DFT results

With r²SCAN, we obtain for intermetallic RhAuZn2 [#123] a r2SCAN-calculated λ × mean-squared phonon energy of 37 meV² and a r2SCAN logarithmically averaged phonon energy ħω_log of 13.1 meV.